RbBr2 (#12) by DD-r²SCANH with spin-orbit coupling → theoretical E_g 4.33 eV